At the r²SCAN+rVV10 level, NbAs(001) (I4₁md) with a Pt(100) (Fm-3m) overlayer, lattice match 2 shows a d_min (film–substrate) of 2.48 Å.